First-principles data

h-W2N3 by r2SCAN+rVV10 -> colour parameter L* 65, CIELAB a* (+ red, − green) 3, CIELAB b* -7, chroma (C*ab) 8
SrAgAu2Al2 [P-3m1, trigonal] by DFT (r2SCAN) -> colour parameter L* 83, CIELAB a* (+ red, − green) 1, CIELAB b* 10, chroma (C*ab) 10